## Ba2Pd4Zn3Ga (P-4m2)
LDA results
D(E) averaged from about 0.2 eV below to about 0.2 eV above EF: 0.501 states/eV per atom

## B2 ScZn (Pm-3m)
PBEsol results
shear elastic modulus: 49 GPa
elastic modulus (E): 122 GPa

## Ac2GeTe (R-3m)
r2SCAN+rVV10 results
Ac-site Vzz: 2.49 ×10²¹ V/m²
asymmetry parameter η of the Ac EFG tensor: 0.00
Ge-site Vzz: 1.54 ×10²¹ V/m²
asymmetry parameter η of the Ge EFG tensor: 0.00
Ge quadrupolar coupling constant CQ (absolute value): 7.28 MHz
highest-frequency Ge NQR line: 1.21 MHz

## Mg4Au5Sn (P4/mmm)
r2SCAN results
remark: metallic, and in good metals electrons carry most of the heat
Pugh's ratio B/G: 4.65
longitudinal acoustic velocity: 3.25 km/s
vt: 1.33 km/s
vm: 1.51 km/s
T_Debye: 170 K
κph,min: 0.47 W/m·K

## Sr3Al2As4 (C2/c), C on As's site, site 8f at 0.16 0.08 0.57, in the growth that favours it most
r2SCAN+rVV10 with HSE06 band edges results
remark: further charges may be stable
defect formation energy at the valence band maximum (q = +1): 3.32 eV
defect formation energy at the valence band maximum (q = 0): 2.54 eV
defect formation energy at the valence band maximum (q = -1): 2.73 eV

## Ta(100) (Im-3m)/Cu2HgSiSe4(010) (Pmn21) stack
r2SCAN+rVV10 results
remark: this method failed a lab check: work of separation
work of separation: 3.01 J/m²

## LuAlO3 perovskite, holes
r2SCAN + SOC results
remark: The holes are so heavy that they may hop rather than move in bands, which the calculation assumes
600 K Seebeck coefficient when doped to 1e+18 carriers per cubic centimeter: 863 μV K⁻¹
600 K Seebeck coefficient when doped to 1e+19 carriers per cubic centimeter: 665 μV K⁻¹
600 K Seebeck coefficient when doped to 1e+20 carriers per cubic centimeter: 467 μV K⁻¹
600 K Seebeck coefficient when doped to 1e+21 carriers per cubic centimeter: 271 μV K⁻¹

## Y7RuBr12 (R-3)
r2SCAN+rVV10 results
net magnetic moment μ: 0.05 Bohr magnetons per atom

## ScBi (P63/mmc)
r2SCAN+rVV10 results
Sc-site Vzz: -2.34 ×10²¹ V/m²
asymmetry parameter η of the Sc EFG tensor: 0.00
Sc quadrupolar coupling constant CQ (absolute value): 12.5 MHz
highest-frequency Sc NQR line: 2.67 MHz
Bi-site Vzz: 0.38 ×10²¹ V/m²
asymmetry parameter η of the Bi EFG tensor: 0.00

## NaYTeS (R3m)
HSE06 results
calculated Eg: 1.87 eV

## NiO (Fm-3m)
r2SCAN+rVV10 results
net magnetic moment μ: 0.00 Bohr magnetons per atom

## Mg2Pd4In3 (P-3m1)
r2SCAN results
λ at the reflectance dip: 580 nm
reflectivity at the dip: 38 %